Task: estimate the EAM (force field) result for Al2W (space group Fm-3m, no. 225).
Answer: volume of the unit cell (12 atoms) 263.9 Å³ and volume per atom 21.99 Å³

Q: What does PET-OMat-S (machine-learned potential) give for Na2TaBiO6 (space group R3)?
A: The volume of the unit cell (hexagonal axes, 30 atoms) is 387.9 Å³.

Q: What does AM05 give for Ni2HfSi2 (space group I4/mmm, no. 139)?
A: The volume of the unit cell (Z = 2) is 131.7 Å³.

Q: What does PBE give for PbS (space group P6_3/mmc, no. 194)?
A: The volume of the unit cell (Z = 2) is 109.1 Å³.

Q: What does PET-OMat-S (machine-learned potential) give for CoCr2MnB2 (space group Cm, no. 8)?
A: The volume of the unit cell (12 atoms) is 108.1 Å³.

Q: What does rVV10 give for In2Sb2Te5S (space group Cm, no. 8)?
A: The volume of the unit cell is 644.6 Å³, the number of formula units Z is 2 and the volume per atom is 32.23 Å³.

Q: What does PBEsol give for AlGaTi4C2 (space group P-6m2, no. 187)?
A: The volume of the unit cell (8 atoms) is 107.9 Å³.

Task: estimate the PBEsol result for NaCl-type SrS.
Answer: volume of the unit cell (Z = 4) 212.7 Å³

Q: What does PET-OMat-S (machine-learned potential) give for HfSn7B4N4 (space group Cm)?
A: The volume of the unit cell (Z = 2) is 551.5 Å³.

Task: estimate the PBE+D3(BJ) result for tetradymite-type Sb2SeTe2 (space group R-3m, no. 166).
Answer: volume of the unit cell (hexagonal axes, 15 atoms) 445.2 Å³

Q: What does r2SCAN give for InRh3Zr2 (space group P-3m1, no. 164)?
A: The volume of the unit cell is 207.5 Å³, the number of atoms in the cell is 12 and the volume per atom is 17.29 Å³.

Q: What does SCAN+rVV10 give for Ti6Hf3CN2 (space group C2/m, no. 12)?
A: The volume of the unit cell is 355.8 Å³ and the number of atoms in the cell is 24.